{"formula": "WCr3Ni12", "sg": "P4/mmm, tetragonal", "xc": "r2SCAN", "total spin magnetic moment with spin-orbit coupling [μB per formula unit]": 8.44}
{"formula": "Ca6GaSb2", "sg": "P-62m, hexagonal", "xc": "r2SCAN+rVV10", "total spin magnetic moment with spin-orbit coupling [μB per formula unit]": 0.99}